Simulation summary

Q: What does MS-PBEl give for Ni2Se (Cmcm)?
A: The theoretical band gap is 0.00 eV.

Task: estimate the r2SCAN+rVV10 result for alpha-ZrNI (Pmmn).
Answer: magnetic moment 0.00 μB per atom

Task: estimate the DFT-r2SCAN result for Y2Ni2Sn3 (Cmcm).
Answer: theoretical band gap with spin-orbit coupling 0.00 eV

Task: estimate the DFT-r2SCAN result for Cu5Pt6B (Immm).
Answer: theoretical band gap 0.00 eV

Q: What does r2SCAN shifted to the HSE06 gap give for PuNa2F6 (Immm)?
A: The refractive index at long wavelengths is 1.51, the electronic permittivity is 2.28, the refractive index at 589 nm is 1.52, the birefringence at long wavelengths is 0.037, the birefringence at 589 nm is 0.038 and the Abbe number is 58.

Task: estimate the DFT-r2SCAN result for V3PtN (Pm-3m).
Answer: nearest neighbours (V–N) 1.97 Å and nearest neighbours (V–Pt) 2.79 Å

Task: estimate the DFT-r2SCAN result for CaCuSn2 (Cmcm).
Answer: reflectance (450 nm) 59 %, reflectance (550 nm) 52 %, reflectance (633 nm) 53 % and reflectance (650 nm) 54 %

Q: What does HSE06 + SOC give for TaNiTe5 (Cmcm)?
A: The undoped Seebeck coefficient (a, 300 K) is 2 μV/K, the undoped Seebeck coefficient (a, 600 K) is 3 μV/K, the undoped Seebeck coefficient (a, 900 K) is 5 μV/K, the undoped Seebeck coefficient (b, 300 K) is 14 μV/K, the undoped Seebeck coefficient (b, 600 K) is 22 μV/K and the undoped Seebeck coefficient (b, 900 K) is 28 μV/K.

Task: estimate the DFT-HSE06 result for a H–Y defect pair (H_i–Y_Ca) in fluorite CaF2 (remark: the host may rearrange around Y_Ca–H_i(-2); the host may rearrange around Y_Ca(-1)).
Answer: binding energy (positive if they attract) (Fermi level at the conduction band's bottom) -0.05 eV

Q: What does DFT-r2SCAN give for ZnPt2Pd (Cmmm)?
A: The states at Fermi level with spin-orbit coupling is 0.77 per eV per atom.

Q: What does DFT-r2SCAN give for PtRhMg4 (C2/m)?
A: The states at the Fermi level per eV per atom of its element (Rh 4d) is 0.30 and the states at the Fermi level per eV per atom of its element (Pt 5d) is 0.13.

Q: What does DFT-r2SCAN give for RhBaTeO6 (P312)?
A: The highest phonon frequency is 698 cm-1, the mean phonon frequency is 364 cm-1, the Debye temperature of the mean phonon frequency is 698 K, the widest phonon gap is 85 cm-1, the zero point energy is 67.7 meV/atom and the isochoric specific heat at 298 K is 0.364 J/(g K).